DFT results

maldonite (BiAu₂), p-type conduction; r2SCAN+SOC (remark: The undoped crystal's own electrons and holes change the coefficient by 10 μV/K or more up to 10²¹ per cm³ at 300 K, up to 10²¹ at 600 K and up to 10²¹ at 900 K, and the second set's often at heavier doping and lower temperature too. Those values, of which some even have their sign reversed, hang on the overlap, and on giving electrons and holes the same relaxation time. r2SCAN can close a real gap); Seebeck coefficient S at T = 900 K and doping concentration 1e+18 cm⁻³ -4 μV/K; Seebeck coefficient S at T = 900 K and doping concentration 1e+19 cm⁻³ -4 μV/K; Seebeck coefficient S at T = 900 K and doping concentration 1e+20 cm⁻³ -3 μV/K; Seebeck coefficient S at T = 900 K and doping concentration 1e+21 cm⁻³ -2 μV/K
AlY₃O₆ [Cmc2₁, #36], n-type carriers; HSE06+SOC; Seebeck coefficient S at T = 900 K and doping concentration 1e+18 cm⁻³ -661 μV/K; Seebeck coefficient S at T = 900 K and doping concentration 1e+19 cm⁻³ -464 μV/K; Seebeck coefficient S at T = 900 K and doping concentration 1e+20 cm⁻³ -279 μV/K; Seebeck coefficient S at T = 900 K and doping concentration 1e+21 cm⁻³ -136 μV/K
AlZnLa₃S₇ [P6₃, #173], p-type conduction; HSE06+SOC; Seebeck coefficient S at T = 900 K and doping concentration 1e+18 cm⁻³ 704 μV/K; Seebeck coefficient S at T = 900 K and doping concentration 1e+19 cm⁻³ 506 μV/K; Seebeck coefficient S at T = 900 K and doping concentration 1e+20 cm⁻³ 310 μV/K; Seebeck coefficient S at T = 900 K and doping concentration 1e+21 cm⁻³ 130 μV/K
SrAgScS3 [P21/m], holes; HSE06+SOC; Seebeck coefficient S at T = 900 K and doping concentration 1e+18 cm⁻³ 650 μV/K; Seebeck coefficient S at T = 900 K and doping concentration 1e+19 cm⁻³ 452 μV/K; Seebeck coefficient S at T = 900 K and doping concentration 1e+20 cm⁻³ 256 μV/K; Seebeck coefficient S at T = 900 K and doping concentration 1e+21 cm⁻³ 76 μV/K
K₃Ta(O₂)₄ (potassium tetraperoxotantalate) [I4̄2m, #121], p-type conduction; r2SCAN+SOC (remark: The holes are so heavy that they may hop rather than move in bands, which the calculation assumes); Seebeck coefficient S at T = 900 K and doping concentration 1e+18 cm⁻³ 828 μV/K; Seebeck coefficient S at T = 900 K and doping concentration 1e+19 cm⁻³ 630 μV/K; Seebeck coefficient S at T = 900 K and doping concentration 1e+20 cm⁻³ 431 μV/K; Seebeck coefficient S at T = 900 K and doping concentration 1e+21 cm⁻³ 232 μV/K
TiRuIrIn [F-43m], electrons; r2SCAN+SOC (remark: The undoped crystal's own electrons and holes change the coefficient by 10 μV/K or more up to 10²¹ per cm³ at 300 K, up to 10²¹ at 600 K and up to 10²¹ at 900 K, and the second set's often at heavier doping and lower temperature too. Those values, of which some even have their sign reversed, hang on the overlap, and on giving electrons and holes the same relaxation time. HSE06 gives these bands a gap of 0.26 eV); Seebeck coefficient S at T = 900 K and doping concentration 1e+18 cm⁻³ 9 μV/K; Seebeck coefficient S at T = 900 K and doping concentration 1e+19 cm⁻³ 7 μV/K; Seebeck coefficient S at T = 900 K and doping concentration 1e+20 cm⁻³ -8 μV/K; Seebeck coefficient S at T = 900 K and doping concentration 1e+21 cm⁻³ -93 μV/K
TiZnY₂O₆ [P2₁/c, #14], p-type conduction; r2SCAN+SOC; Seebeck coefficient S at T = 900 K and doping concentration 1e+18 cm⁻³ 881 μV/K; Seebeck coefficient S at T = 900 K and doping concentration 1e+19 cm⁻³ 682 μV/K; Seebeck coefficient S at T = 900 K and doping concentration 1e+20 cm⁻³ 484 μV/K; Seebeck coefficient S at T = 900 K and doping concentration 1e+21 cm⁻³ 285 μV/K
Na₂Cd₃P₄O₁₄ [P1̄, #2], p-type conduction; r2SCAN+SOC (remark: The holes are so heavy that they may hop rather than move in bands, which the calculation assumes); Seebeck coefficient S at T = 900 K and doping concentration 1e+18 cm⁻³ 828 μV/K; Seebeck coefficient S at T = 900 K and doping concentration 1e+19 cm⁻³ 630 μV/K; Seebeck coefficient S at T = 900 K and doping concentration 1e+20 cm⁻³ 432 μV/K; Seebeck coefficient S at T = 900 K and doping concentration 1e+21 cm⁻³ 235 μV/K
ScBiAg₂Se₄ [P2/m, #10], n-type carriers; r2SCAN+SOC (remark: The undoped crystal's own electrons and holes change the coefficient by 10 μV/K or more up to 10¹⁸ per cm³ at 600 K and up to 10¹⁹ at 900 K, and the second set's often at heavier doping and lower temperature too. Those values hang on the gap, and on giving electrons and holes the same relaxation time. r2SCAN usually makes a gap too narrow. HSE06 gives these bands a gap of 0.70 eV); Seebeck coefficient S at T = 900 K and doping concentration 1e+18 cm⁻³ -36 μV/K; Seebeck coefficient S at T = 900 K and doping concentration 1e+19 cm⁻³ -372 μV/K; Seebeck coefficient S at T = 900 K and doping concentration 1e+20 cm⁻³ -276 μV/K; Seebeck coefficient S at T = 900 K and doping concentration 1e+21 cm⁻³ -107 μV/K
In₂CuAsTe₂ [I4̄m2, #119], n-type carriers; r2SCAN+SOC (remark: The undoped crystal's own electrons and holes change the coefficient by 10 μV/K or more up to 10¹⁸ per cm³ at 600 K and up to 10¹⁹ at 900 K, and the second set's often at heavier doping and lower temperature too. Those values hang on the gap, and on giving electrons and holes the same relaxation time. r2SCAN usually makes a gap too narrow. HSE06 gives these bands a gap of 0.44 eV); Seebeck coefficient S at T = 900 K and doping concentration 1e+18 cm⁻³ -96 μV/K; Seebeck coefficient S at T = 900 K and doping concentration 1e+19 cm⁻³ -139 μV/K
Bi₂MgBa₂ [Ibam, #72], n-type carriers; HSE06+SOC; Seebeck coefficient S at T = 900 K and doping concentration 1e+18 cm⁻³ -56 μV/K; Seebeck coefficient S at T = 900 K and doping concentration 1e+19 cm⁻³ -333 μV/K; Seebeck coefficient S at T = 900 K and doping concentration 1e+20 cm⁻³ -259 μV/K; Seebeck coefficient S at T = 900 K and doping concentration 1e+21 cm⁻³ -116 μV/K
ScGeF₇ [P2₁/m, #11], n-type carriers; HSE06+SOC; Seebeck coefficient S at T = 900 K and doping concentration 1e+18 cm⁻³ -733 μV/K; Seebeck coefficient S at T = 900 K and doping concentration 1e+19 cm⁻³ -535 μV/K; Seebeck coefficient S at T = 900 K and doping concentration 1e+20 cm⁻³ -337 μV/K; Seebeck coefficient S at T = 900 K and doping concentration 1e+21 cm⁻³ -148 μV/K
NiPt₂Ge [Fmmm, #69], n-type carriers; r2SCAN+SOC (remark: The undoped crystal's own electrons and holes change the coefficient by 10 μV/K or more up to 10²¹ per cm³ at 300 K, up to 10²¹ at 600 K and up to 10²¹ at 900 K, and the second set's often at heavier doping and lower temperature too. Those values, of which some even have their sign reversed, hang on the overlap, and on giving electrons and holes the same relaxation time. HSE06 gives these bands no gap); Seebeck coefficient S at T = 900 K and doping concentration 1e+18 cm⁻³ -9 μV/K; Seebeck coefficient S at T = 900 K and doping concentration 1e+19 cm⁻³ -9 μV/K; Seebeck coefficient S at T = 900 K and doping concentration 1e+20 cm⁻³ -12 μV/K; Seebeck coefficient S at T = 900 K and doping concentration 1e+21 cm⁻³ -44 μV/K
YSiF₇ [P2₁, #4], n-type carriers; r2SCAN+SOC (remark: The electrons are so heavy that they may hop rather than move in bands, which the calculation assumes); Seebeck coefficient S at T = 900 K and doping concentration 1e+18 cm⁻³ -802 μV/K; Seebeck coefficient S at T = 900 K and doping concentration 1e+19 cm⁻³ -604 μV/K; Seebeck coefficient S at T = 900 K and doping concentration 1e+20 cm⁻³ -405 μV/K; Seebeck coefficient S at T = 900 K and doping concentration 1e+21 cm⁻³ -204 μV/K
BiBO₃ (bismuth orthoborate) [P2₁/c, #14], p-type conduction; r2SCAN+SOC; Seebeck coefficient S at T = 900 K and doping concentration 1e+18 cm⁻³ 690 μV/K; Seebeck coefficient S at T = 900 K and doping concentration 1e+19 cm⁻³ 492 μV/K; Seebeck coefficient S at T = 900 K and doping concentration 1e+20 cm⁻³ 298 μV/K; Seebeck coefficient S at T = 900 K and doping concentration 1e+21 cm⁻³ 132 μV/K
AlNb₃P₆O₂₄ [R3, #146], n-type carriers; r2SCAN+SOC (remark: The electrons are so heavy that they may hop rather than move in bands, which the calculation assumes); Seebeck coefficient S at T = 900 K and doping concentration 1e+18 cm⁻³ -803 μV/K; Seebeck coefficient S at T = 900 K and doping concentration 1e+19 cm⁻³ -605 μV/K; Seebeck coefficient S at T = 900 K and doping concentration 1e+20 cm⁻³ -406 μV/K; Seebeck coefficient S at T = 900 K and doping concentration 1e+21 cm⁻³ -208 μV/K
NaPTeO₅ [P1̄, #2], n-type carriers; r2SCAN+SOC; Seebeck coefficient S at T = 900 K and doping concentration 1e+18 cm⁻³ -733 μV/K; Seebeck coefficient S at T = 900 K and doping concentration 1e+19 cm⁻³ -534 μV/K; Seebeck coefficient S at T = 900 K and doping concentration 1e+20 cm⁻³ -337 μV/K; Seebeck coefficient S at T = 900 K and doping concentration 1e+21 cm⁻³ -144 μV/K
wurtzite beryllium selenide [P6₃mc, #186], n-type carriers; HSE06+SOC; Seebeck coefficient S at T = 900 K and doping concentration 1e+18 cm⁻³ -759 μV/K; Seebeck coefficient S at T = 900 K and doping concentration 1e+19 cm⁻³ -561 μV/K; Seebeck coefficient S at T = 900 K and doping concentration 1e+20 cm⁻³ -365 μV/K; Seebeck coefficient S at T = 900 K and doping concentration 1e+21 cm⁻³ -181 μV/K
HfLa₂O₅ [Pnma, #62], n-type carriers; r2SCAN+SOC; Seebeck coefficient S at T = 900 K and doping concentration 1e+18 cm⁻³ -673 μV/K; Seebeck coefficient S at T = 900 K and doping concentration 1e+19 cm⁻³ -476 μV/K; Seebeck coefficient S at T = 900 K and doping concentration 1e+20 cm⁻³ -287 μV/K; Seebeck coefficient S at T = 900 K and doping concentration 1e+21 cm⁻³ -135 μV/K
ZrP₂O₆F₂ [P3̄m1, #164], p-type conduction; HSE06+SOC; Seebeck coefficient S at T = 900 K and doping concentration 1e+18 cm⁻³ 749 μV/K; Seebeck coefficient S at T = 900 K and doping concentration 1e+19 cm⁻³ 550 μV/K; Seebeck coefficient S at T = 900 K and doping concentration 1e+20 cm⁻³ 352 μV/K; Seebeck coefficient S at T = 900 K and doping concentration 1e+21 cm⁻³ 157 μV/K
Ta₂Mg₃O₈ [C2/c, #15], p-type conduction; r2SCAN+SOC; Seebeck coefficient S at T = 900 K and doping concentration 1e+18 cm⁻³ 843 μV/K; Seebeck coefficient S at T = 900 K and doping concentration 1e+19 cm⁻³ 645 μV/K; Seebeck coefficient S at T = 900 K and doping concentration 1e+20 cm⁻³ 446 μV/K; Seebeck coefficient S at T = 900 K and doping concentration 1e+21 cm⁻³ 248 μV/K
Ag₃CsS₂ [C2/m, #12], n-type carriers; HSE06+SOC; Seebeck coefficient S at T = 900 K and doping concentration 1e+18 cm⁻³ -483 μV/K; Seebeck coefficient S at T = 900 K and doping concentration 1e+19 cm⁻³ -289 μV/K; Seebeck coefficient S at T = 900 K and doping concentration 1e+20 cm⁻³ -122 μV/K
SrAs₂O₆ [P6₃/mcm, #193], p-type conduction; HSE06+SOC; Seebeck coefficient S at T = 900 K and doping concentration 1e+18 cm⁻³ 912 μV/K; Seebeck coefficient S at T = 900 K and doping concentration 1e+19 cm⁻³ 714 μV/K; Seebeck coefficient S at T = 900 K and doping concentration 1e+20 cm⁻³ 516 μV/K; Seebeck coefficient S at T = 900 K and doping concentration 1e+21 cm⁻³ 318 μV/K
Zn₅Te₄Se [P3m1, #156], n-type carriers; HSE06+SOC; Seebeck coefficient S at T = 900 K and doping concentration 1e+18 cm⁻³ -408 μV/K; Seebeck coefficient S at T = 900 K and doping concentration 1e+19 cm⁻³ -212 μV/K; Seebeck coefficient S at T = 900 K and doping concentration 1e+20 cm⁻³ -60 μV/K
In₂CdGeN₄ [I4̄2m, #121], p-type conduction; r2SCAN+SOC (remark: The undoped crystal's own electrons and holes change the coefficient by 10 μV/K or more up to 10¹⁹ per cm³ at 600 K and up to 10²⁰ at 900 K, and the second set's often at heavier doping and lower temperature too. Those values, of which some even have their sign reversed, hang on the gap, and on giving electrons and holes the same relaxation time. r2SCAN usually makes a gap too narrow. HSE06 gives these bands a gap of 1.16 eV); Seebeck coefficient S at T = 900 K and doping concentration 1e+18 cm⁻³ -173 μV/K; Seebeck coefficient S at T = 900 K and doping concentration 1e+19 cm⁻³ 64 μV/K; Seebeck coefficient S at T = 900 K and doping concentration 1e+20 cm⁻³ 412 μV/K; Seebeck coefficient S at T = 900 K and doping concentration 1e+21 cm⁻³ 234 μV/K
In₂ZnAg₂S₅ [Cm, #8], n-type carriers; HSE06+SOC; Seebeck coefficient S at T = 900 K and doping concentration 1e+18 cm⁻³ -419 μV/K; Seebeck coefficient S at T = 900 K and doping concentration 1e+19 cm⁻³ -229 μV/K; Seebeck coefficient S at T = 900 K and doping concentration 1e+20 cm⁻³ -85 μV/K
Bi₂Sr₅Te₂S₆ [P3̄m1, #164], n-type carriers; HSE06+SOC; Seebeck coefficient S at T = 900 K and doping concentration 1e+18 cm⁻³ -336 μV/K; Seebeck coefficient S at T = 900 K and doping concentration 1e+19 cm⁻³ -220 μV/K; Seebeck coefficient S at T = 900 K and doping concentration 1e+20 cm⁻³ -91 μV/K
Zn₄SeS₃ [P4̄3m, #215], p-type conduction; r2SCAN+SOC; Seebeck coefficient S at T = 900 K and doping concentration 1e+18 cm⁻³ 726 μV/K; Seebeck coefficient S at T = 900 K and doping concentration 1e+19 cm⁻³ 528 μV/K; Seebeck coefficient S at T = 900 K and doping concentration 1e+20 cm⁻³ 334 μV/K; Seebeck coefficient S at T = 900 K and doping concentration 1e+21 cm⁻³ 160 μV/K
Zn3Se2S [Cc], holes; HSE06+SOC; Seebeck coefficient S at T = 900 K and doping concentration 1e+18 cm⁻³ 685 μV/K; Seebeck coefficient S at T = 900 K and doping concentration 1e+19 cm⁻³ 488 μV/K; Seebeck coefficient S at T = 900 K and doping concentration 1e+20 cm⁻³ 295 μV/K; Seebeck coefficient S at T = 900 K and doping concentration 1e+21 cm⁻³ 132 μV/K
AuAsS [Pca2₁, #29], n-type carriers; r2SCAN+SOC (remark: The undoped crystal's own electrons and holes change the coefficient by 10 μV/K or more up to 10¹⁸ per cm³ at 600 K and up to 10¹⁹ at 900 K, and the second set's often at heavier doping and lower temperature too. Those values hang on the gap, and on giving electrons and holes the same relaxation time. r2SCAN usually makes a gap too narrow. HSE06 gives these bands a gap of 0.84 eV); Seebeck coefficient S at T = 900 K and doping concentration 1e+18 cm⁻³ -36 μV/K; Seebeck coefficient S at T = 900 K and doping concentration 1e+19 cm⁻³ -251 μV/K; Seebeck coefficient S at T = 900 K and doping concentration 1e+20 cm⁻³ -239 μV/K; Seebeck coefficient S at T = 900 K and doping concentration 1e+21 cm⁻³ -109 μV/K
SnZnLi₂ [Fm3̄m, #225], p-type conduction; HSE06+SOC; Seebeck coefficient S at T = 900 K and doping concentration 1e+18 cm⁻³ 5 μV/K; Seebeck coefficient S at T = 900 K and doping concentration 1e+19 cm⁻³ 5 μV/K; Seebeck coefficient S at T = 900 K and doping concentration 1e+20 cm⁻³ 5 μV/K; Seebeck coefficient S at T = 900 K and doping concentration 1e+21 cm⁻³ 5 μV/K
PbBi₆O₂₀P₄ [P1̄, #2], p-type conduction; HSE06+SOC; Seebeck coefficient S at T = 900 K and doping concentration 1e+18 cm⁻³ 781 μV/K; Seebeck coefficient S at T = 900 K and doping concentration 1e+19 cm⁻³ 583 μV/K; Seebeck coefficient S at T = 900 K and doping concentration 1e+20 cm⁻³ 385 μV/K; Seebeck coefficient S at T = 900 K and doping concentration 1e+21 cm⁻³ 191 μV/K